Compound	Space group	System	Theory	Result
monoclinic Fe8Al2Si	C2/m, #12	(100) face, 5.0 Å film	HISS	electronic DOS in a window of about ±0.2 eV centered on the Fermi energy 0.234 states/eV per atom; degree of spin polarisation around EF -9.91 %; highest spin moment of any atom 3.188 μ_B
orthorhombic CuSbS	Pmn2_1, #31	-	DFT-r2SCAN	electronic DOS in a window of about ±0.2 eV centered on the Fermi energy 0.342 states/eV per atom; arithmetic mean of the Voigt and Reuss shear moduli 21.81 GPa; Young's modulus E in the Hill approximation 59.86 GPa; polycrystalline Poisson's ratio ν (Hill average) 0.372; longitudinal wave velocity of the polycrystalline aggregate 4.187 km/s; polycrystalline shear wave velocity 1.888 km/s
hexagonal Mo2Al	P6_3/mmc, #194	-	DFT-HSE06	electronic DOS in a window of about ±0.2 eV centered on the Fermi energy 0.662 states/eV per atom
C40 VSi2	-	-	LDA (VWN)	electronic DOS in a window of about ±0.2 eV centered on the Fermi energy 0.581 states/eV per atom
Ba4Co2AuZn	P-6m2	-	DFT-r2SCAN	electronic DOS in a window of about ±0.2 eV centered on the Fermi energy 1.107 states/eV per atom; degree of spin polarisation around EF -35.11 %; highest spin moment of any atom 1.798 μ_B
tetragonal Ir4Ni	I4/m, #87	(100) face, 11.9 Å film	vdW-DF-cx	electronic DOS in a window of about ±0.2 eV centered on the Fermi energy 1.286 states/eV per atom
orthorhombic CaAuIn	Pnma, #62	(100) face, 7.3 Å film	HSE12	electronic DOS in a window of about ±0.2 eV centered on the Fermi energy 0.438 states/eV per atom
tetragonal CuNiP	P4/nmm, #129	-	DFT-PBEsol	electronic DOS in a window of about ±0.2 eV centered on the Fermi energy 0.632 states/eV per atom; arithmetic mean of the Voigt and Reuss shear moduli 25.54 GPa; Young's modulus E in the Hill approximation 72.95 GPa; second-order elastic constant C11 229.3 GPa; second-order elastic constant C12 113.0 GPa; second-order elastic constant C13 136.7 GPa